Computed values

Sr14Sn3As12 (strontium tin arsenide) (R3, #146) by r2SCAN => volume of the conventional unit cell (hexagonal axes) 2593 Å³, number of atoms in the cell 87, volume per atom 29.80 Å³
Ba2HgSbP (P21/m) by r2SCAN+rVV10 => volume of the conventional unit cell 351.9 Å³, number of atoms in the cell 10
Tl3AsO4 (P63, #173) by HSE06 => volume of the conventional unit cell 380.6 Å³, number of atoms in the cell 16, volume per atom 23.79 Å³
NiCo3Si8 (Cmmm) by PET-OMat-S (machine-learned potential) => volume of the conventional unit cell (Z = 2) 308.4 Å³, volume per atom 12.85 Å³
K4CaPu3O8 (potassium calcium plutonium oxide) (R-3m, #166) by r2SCAN+U => volume of the conventional unit cell (hexagonal axes, 48 atoms) 813.1 Å³, volume per atom 16.94 Å³
Pt6GaSb (platinum gallium antimonide) (P4/mmm, #123) by r2SCAN => volume of the conventional unit cell 126.3 Å³, number of atoms in the cell 8
ZrTe (zirconium telluride) (Fm-3m, #225) by r2SCAN => volume of the conventional unit cell 202.3 Å³, number of formula units Z 4
InAu5Sb2 (indium gold antimonide) (P21/m, #11) by r2SCAN => volume of the conventional unit cell 353.5 Å³, number of formula units Z 2, volume per atom 22.09 Å³
intermetallic Ir2ZnZr (I4/mmm, #139) by r2SCAN+SOC => volume of the conventional unit cell (Z = 2) 125.2 Å³
MoW3C4 (molybdenum tungsten carbide) (Cm, #8) by PET-OMat-S (machine-learned potential) => volume of the conventional unit cell 184.5 Å³, number of formula units Z 2, volume per atom 11.53 Å³
Ag3RhHfO5 (P31m) by r2SCAN => volume of the conventional unit cell (Z = 6) 841.8 Å³
intermetallic ZnAu2Sn (Pm, #6) by PBEsol => volume of the conventional unit cell (Z = 1) 76.19 Å³
Ge3Se4O2 (P1, #1) by r2SCAN => volume of the conventional unit cell (Z = 1) 209.4 Å³
intermetallic MgNi2Al (Fm-3m, #225) by vdW-DF-cx => volume of the conventional unit cell (16 atoms) 202.0 Å³
Ca3SO6 (R-3, #148) by WC => volume of the conventional unit cell (hexagonal axes) 335.7 Å³, number of atoms in the cell 30, volume per atom 11.19 Å³
TlBaF5 (Pbcm) by r2SCAN+rVV10 => volume of the conventional unit cell (Z = 4) 438.8 Å³, volume per atom 15.67 Å³
intermetallic Mn5Ru (Amm2, #38) by r2SCAN+rVV10 => volume of the conventional unit cell 130.9 Å³, number of atoms in the cell 12
BaCaHf2O6 (barium calcium hafnium oxide) (Fm-3m, #225) by SevenNet-0 (machine-learned potential) => volume of the conventional unit cell 574.0 Å³, number of atoms in the cell 40
Be2GeTiP4 (I-4, #82) by GAM => volume of the conventional unit cell (Z = 2) 292.2 Å³
intermetallic Nb2RuNiSn2 (I-42d, #122) by MACE-MPA-0 (machine-learned potential) => volume of the conventional unit cell (Z = 4) 458.0 Å³
intermetallic ScZrRuIr (F-43m, #216) by r2SCAN => volume of the conventional unit cell (16 atoms) 271.8 Å³
ilmenite-type TiMgO3 by r2SCAN => volume of the conventional unit cell (hexagonal axes, 30 atoms) 306.9 Å³
bulk Janus 3R-MoSSe by MACE-MPA-0+D3(BJ) (machine-learned potential) => volume of the conventional unit cell (hexagonal axes, Z = 3) 167.8 Å³
Cu2ZnGeSe4 (I-4) by r2SCAN => volume of the conventional unit cell 348.3 Å³, number of atoms in the cell 16